Simulation summary

When Ca3As2P [No. 189] (+1.5% axial strain in the [0001] direction) is calculated with r²SCAN, the lowest optical phonon at the zone centre (negative if imaginary) is 91.59 cm⁻¹. We ran PET-OMat-S (machine-learned potential) on Zn3Ba [No. 123] and found that its lowest optical phonon at the zone centre (negative if imaginary) is 64.35 cm⁻¹. We ran r²SCAN on Sc2S [No. 186] and found that its lowest optical phonon at the zone centre (negative if imaginary) is 63.31 cm⁻¹. We ran Stillinger-Weber (force field) on Cd4ZnSe5 [I-4m2] and found that its lowest optical phonon at the zone centre (negative if imaginary) is 50.55 cm⁻¹. We ran PET-OMat-S (machine-learned potential) on Pb3Rh5 [No. 65] and found that its lowest optical phonon at the zone centre (negative if imaginary) is 62.25 cm⁻¹. We ran MACE-MPA-0 (machine-learned potential) on RhCaSi [No. 129] and found that its lowest optical phonon at the zone centre (negative if imaginary) is 133.7 cm⁻¹. We ran PET-OMat-S (machine-learned potential) on YSc2Au3 [P4/mmm] and found that its lowest optical phonon at the zone centre (negative if imaginary) is 45.36 cm⁻¹. We ran PBEsol on GaLaSe2 [No. 4] and found that its lowest optical phonon at the zone centre (negative if imaginary) is 20.99 cm⁻¹.